First-principles data

ZnAmCl4 in I41/a by HSE06 hybrid DFT → computed min. direct gap 2.53 eV, computed SOC-corrected band gap 1.84 eV
Be$_{2}$Zn$_{3}$S$_{2}$Se$_{3}$ in R3m by r2SCAN50 → mean atomic volume 19.2 Å³ per atom